Compound  Symmetry  Method  Isochoric heat capacity C_V at T = 50 K [J/(mol K)]  Isochoric heat capacity C_V at T = 100 K [J/(mol K)]  Isochoric heat capacity C_V at T = 200 K [J/(mol K)]  Isochoric heat capacity C_V at T = 298 K [J/(mol K)]  Isochoric heat capacity C_V at T = 600 K [J/(mol K)]  Isochoric heat capacity C_V at T = 1000 K [J/(mol K)]
TaAgTeO6  P-31c  DFT-r2SCAN  43.2  78.3  134.1  169.2  207.0  217.8
YSeF  P21/m  DFT-r2SCAN  20.4  44.4  62.7  68.7  73.2  74.1
PtCuS4  C2/c  r²SCAN+rVV10  35.4  72.6  115.2  131.4  144.6  147.6
Fe5LiO8  P4332  r²SCAN+U  21  88  204  265  323  340